Computed values

With r²SCAN, we obtain for Ag2Bi2SeS3 [R-3m] an average volume per atom of 23.1 Å3/atom.